Computed values

amorphous Zn80Ge20 oxide; r²SCAN+rVV10 (remark: a learned potential made the glass); mass density (ρ): 5.21 g cm⁻³
ScGe<sub>2</sub> [Cmcm, orthorhombic]; r²SCAN (remark: without LO-TO splitting); highest Γ-point phonon frequency: 270 cm-1
rock-salt TiN, biaxially strained by +2.4% in the (111) plane; PBEsol; in-plane ρ<sub>0</sub> × λ (⊥ c): 6.237 10⁻¹⁶ Ω m²; c-axis resistivity scaling figure of merit (ρ<sub>0λ</sub>): 5.792 10⁻¹⁶ Ω m²; strain energy: 18.74 meV per atom; mean in-plane stress (negative in compression): 13.12 GPa
K4UO2(PO4)2 [P42/nmc]; r²SCAN; highest phonon frequency ω<sub>max</sub>: 1141 cm-1; frequency of the highest longitudinal optical (LO) mode at the Γ point: 1140 cm-1; average phonon frequency ⟨ω⟩: 373 cm-1; Debye temperature from the first moment of the phonon density of states: 716 K; widest phononic band gap: 137 cm-1; zero-point energy: 69.5 meV per atom
CuZn3O3 [Cm]; r²SCAN; E<sub>f</sub>: -1.35 eV per atom
amorphous Ta<sub>0.58</sub>Ga<sub>0.42</sub>O<sub>2.08</sub>; r²SCAN+rVV10 (remark: a learned potential made the glass; this method failed its lab check; its conductivities tend to be low); thermal conductivity at room temperature from Allen-Feldman theory: 0.672 W m⁻¹ K⁻¹; thermal diffusivity coefficient at room temperature: 0.296 mm²/s
2H-WTe<sub>2</sub>; r²SCAN + spin-orbit coupling (remark: The undoped crystal's own electrons and holes change the coefficient by 10 μV/K or more up to 10¹⁹ per cm³ at 900 K, and the second set's often at heavier doping and lower temperature too. Those values hang on the gap, and on giving electrons and holes the same relaxation time. r2SCAN usually makes a gap too narrow. HSE06 gives these bands a gap of 0.98 eV); S (undoped, τ ∝ 1/DOS, 600 K): 289 uV/K; S (undoped, τ ∝ 1/DOS, 900 K): 163 uV/K
dolomite (CaMg(CO<sub>3</sub>)<sub>2</sub>), O vacancy defect; r²SCAN with HSE06 band edges; 300 K emission peak width (FWHM) for capture of a CBM electron by the +1 charge state: 1.08 eV
Pb4S3Se [P2/m], neutral S vacancy (site 2 of 3), 32-atom cell, from the pure elements; MS1 (remark: doubtful: it includes the strain energy of another functional's geometry); energy of formation: 2.12 eV
BaAuAl<sub>2</sub> [R-3m, rhombohedral]; r²SCAN; magnetization M: 0.21 Bohr magnetons per atom
NdCuSb<sub>2</sub> [P4/nmm, tetragonal]; r²SCAN; g(E<sub>F</sub>): 0.32 per eV per atom
K2Mn3Po4 [Ibam]; r²SCAN+rVV10; modulus of elasticity in shear: 9 GPa; Young's modulus: 24 GPa
La<sub>2</sub>RhPt [Amm2, orthorhombic]; r²SCAN; Im ε<sub>inter</sub> at ħω = 0.5 eV: 27; Im ε<sub>inter</sub> at ħω = 0.75 eV: 24; Im ε<sub>inter</sub> at ħω = 1 eV: 25; Im ε<sub>inter</sub> at ħω = 1.25 eV: 25; Im ε<sub>inter</sub> at ħω = 1.5 eV: 20; Im ε<sub>inter</sub> at ħω = 2 eV: 22
double perovskite Sr<sub>2</sub>NiWO<sub>6</sub> [I4/m, tetragonal]; r²SCAN+U; mean vibrational wavenumber of the Sr sublattice: 127 cm-1; mean vibrational wavenumber of the Ni sublattice: 228 cm-1; mean vibrational wavenumber of the W sublattice: 199 cm-1; mean vibrational wavenumber of the O sublattice: 424 cm-1
RbMnAuTe<sub>2</sub> [Cmme, orthorhombic]; r²SCAN+rVV10 shifted to the HSE06 gap; computed absorption onset relative to the band gap: 0.18 eV; lowest photon energy with direct absorption coefficient α<sub>dir</sub> ≥ 10 μm⁻¹: 2.86 eV; linear absorption coefficient (direct transitions, 589 nm): 0.00 per μm; η<sub>max</sub> of an ideal 0.5 μm thick solar cell (direct transitions only): 10.4 %
Cu<sub>3</sub>AuSn<sub>6</sub> [R-3m, rhombohedral], ε = -3% along [0001], all other strain components zero; HSE06; DOS near E<sub>F</sub> (about ±0.2 eV): 0.335 states/eV per atom; strain energy: 7.296 meV per atom; tension-positive uniaxial stress: -3.798 GPa
Ba<sub>2</sub>InGaO<sub>5</sub> [Imma, orthorhombic], In-on-Ga antisite, growth conditions giving the lowest defect formation energy; r²SCAN with HSE06 band edges; charge-state +1 formation energy (E<sub>F</sub> at the VB maximum): 0.47 eV; charge-state 0 formation energy (E<sub>F</sub> at the VB maximum): 0.51 eV; charge-state -1 formation energy (E<sub>F</sub> at the VB maximum): 3.48 eV; charge-state -2 formation energy (E<sub>F</sub> at the VB maximum): 6.54 eV
Cu<sub>3</sub>Au<sub>5</sub> [P4/mmm, tetragonal]; r²SCAN; mean atomic volume: 15.3 Å^3/atom
Ca<sub>2</sub>RhAu [P4/mmm, tetragonal]; r²SCAN; energy width ΔE of the hyperbolic window: 0.00 eV; absorptive part ε<sub>2</sub> of the interband dielectric function averaged from 800 to 2500 nm: 51
NaCaBiBr<sub>6</sub> [P-31c, trigonal]; r²SCAN+rVV10; energy above the convex hull: 7 meV per atom; crystal binding energy relative to isolated atoms: 3.17 eV per atom; calculated density: 4.27 g cm⁻³; SOC-corrected formation energy: -1.481 eV per atom
Ti<sub>5</sub>Ga<sub>2</sub>Si [I4/mcm, tetragonal]; r²SCAN; saturation magnetization: 0.37 T; spin polarization at the Fermi level: -8 %
Nb12AlSn3 [Pmmm]; r²SCAN; DOS at E<sub>F</sub> with SOC: 1.40 per eV per atom
C<sub>6</sub>H<sub>14</sub>N<sub>4</sub>O<sub>4</sub>S<sub>2</sub> [P-1, triclinic], under 2 GPa pressure; PBE0-1/3; computed band gap: 5.08 eV
Ca5Au2Cd [I4/mcm]; r²SCAN; Im ε<sub>inter</sub> at ħω = 3 eV: 1.5; Im ε<sub>inter</sub> at ħω = 5 eV: 3.9